Calculated properties

r²SCAN run on La2Ni2Sn [Cmmm] finished: E_hull = 58 meV per atom, cohesive energy E_c = 4.60 eV per atom, DOS(E_F) = 0.75 per eV per atom, unrenormalized Sommerfeld coefficient γ_0 = 8.90 mJ/(mol K²), density = 7.45 g/cm3, formation energy with SOC = -0.521 eV per atom